First-principles data

rocksalt ScS was studied in RPA on RPBE's orbitals, for r2SCAN's lowest face, where its γ$_{RPA}$ equals 0.77 J m⁻².